Calculated properties

At the DFT-r2SCAN level, YMg4Au2 (P42/mnm) shows a DOS at the Fermi level (SOC included) of 0.58 per eV per atom. At the DFT-r2SCAN level, Ag₃SnI₂F₆ (C2/m) shows a g(EF) of 0.44 per eV per atom. At the DFT-r2SCAN level, CaMg₂Ni intermetallic (Cmcm) shows a L* of 85, a color coordinate a* of 0.00, a colour coordinate b* of -2 and a CIE 1976 a,b chroma of 2. At the DFT-r2SCAN level, MgPtTeO₆ (P3̄1c) shows a conduction-band effective mass of 1.40 m0. According to r²SCAN+rVV10, CaLa4Te5 (I4/mmm) has a L* of 46, a color coordinate a* of 12, a colour coordinate b* of 1 and a CIE 1976 a,b chroma of 12. At the r²SCAN+U and HSE06 level, NaCoH₂BP₂O₉ (P2₁/c) shows a vibrational frequency with the highest IR intensity of 2857 cm-1, an IIR of the strongest band of 2993 km/mol, a summed IR intensity ΣI_IR of 14061 km/mol and a highest LO frequency of the IR-active modes of 3592 cm-1. At the DFT-r2SCAN level, CsHg₂ intermetallic (Imma) shows an imaginary part of the dielectric constant due to interband transitions at 3 eV of 11 and an imaginary part of the dielectric constant due to interband transitions at 5 eV of 2.9. According to r²SCAN+D3(BJ), VMo₃S₇Se (Cm) has an average DOS within approximately ±0.4 eV of the Fermi level of 0.283 states/eV per atom.